DFT results

With r2SCAN, we obtain for Fe6CoRh in Cmmm a magnetic moment per formula unit of 19.38 μB. Calculations on Cu4CrTe4 in I-42m with r2SCAN yield a magnetic moment per formula unit of 2.58 μB. Calculations on Ag2HgGeTe4 in #82 with r2SCAN+D4 yield a magnetic moment per formula unit of 0.00 μB. Calculations on TiVO4 in I-4m2 with LDA yield a magnetic moment per formula unit of 0.86 μB. With r2SCAN, we obtain for BaW4O12 in Im-3m a magnetic moment per formula unit of 0.00 μB. Calculations on Ra7Ba25O32 in #221 with LDA yield a magnetic moment per formula unit of 0.00 μB. Calculations on LiMn2Ir4Ga in #166 with r2SCAN yield a magnetic moment per formula unit of 0.00 μB. Calculations on Ba2AlSbS5 in #62 with HSEsol yield a magnetic moment per formula unit of 0.00 μB. With PBE+U, we obtain for Eu2Y4FeCu in #26 (remark: another spin order may be lower) a magnetic moment per formula unit of 14.69 μB. Calculations on Mn2GeCl6 in C2/m with HSE06 (remark: other calculations of this phase find no net moment) yield a magnetic moment per formula unit of 10.00 μB. Calculations on beryllium fluoride in #216 with PBE yield a magnetic moment per formula unit of 0.00 μB. With r2SCAN+rVV10, we obtain for RbBaAlF6 in #216 a magnetic moment per formula unit of 0.00 μB. With PBE, we obtain for L10 MnGa (remark: other calculations of this phase find no net moment) a magnetic moment per formula unit of 2.47 μB. Calculations on TiNiAl in #38 with PBE yield a magnetic moment per formula unit of 0.52 μB. Calculations on Nb2ZnN in #194 with PBEsol yield a magnetic moment per formula unit of 0.00 μB. With r2SCAN, we obtain for LiMn3Pt4Sn4 in #215 (remark: another spin order may be lower) a magnetic moment per formula unit of 11.99 μB. Calculations on MgNi2 in P63/mmc with r2SCAN yield a magnetic moment per formula unit of 0.7 μB. Calculations on TlSn2F5 in P3 with r2SCAN yield a magnetic moment per formula unit of 0.00 μB. With PBEsol, we obtain for Co3Au2Ag3Sn4 in P2/m (remark: another spin order may be lower) a magnetic moment per formula unit of 2.22 μB. With AM05, we obtain for Co3Ga in #71 a magnetic moment per formula unit of 4.31 μB. Calculations on rorisite (calcium fluorochloride) with r2SCAN+rVV10 yield a magnetic moment per formula unit of 0.00 μB. Calculations on SrCu3Te3 in #160 with r2SCAN yield a magnetic moment per formula unit of 0.00 μB. Calculations on Y3Sc2 in #166 with r2SCAN yield a magnetic moment per formula unit of 0.00 μB. With r2SCAN, we obtain for Hf3VC3N in #214 (remark: the magnetic order is undecided) a magnetic moment per formula unit of 0.00 μB. Calculations on MgMnS2 in #115 with r2SCAN yield a magnetic moment per formula unit of 0.00 μB. With PBEsol+SOC, we obtain for BaYb2NiO5 in #71 (remark: 4f moments left out; other calculations of this phase find no net moment) a magnetic moment per formula unit of 1.11 μB. With r2SCAN+D3(BJ)-ATM, we obtain for SrVO3 in P21/m a magnetic moment per formula unit of 1.0 μB. With r2SCAN, we obtain for Zr2Rh6B in #225 a magnetic moment per formula unit of 0.00 μB. With r2SCAN+D4, we obtain for Dy2ScAlTeSe5 in Cm (remark: 4f moments left out) a magnetic moment per formula unit of 0.00 μB. With HISS, we obtain for GdNiSi in #109 (remark: another spin order may be lower) a magnetic moment per formula unit of 7.21 μB. With WC, we obtain for RuCo in #221 (remark: another spin order may be lower) a magnetic moment per formula unit of 1.61 μB. Calculations on Cs3Pu(PO4)2 in #12 with r2SCAN yield a magnetic moment per formula unit of 5.00 μB.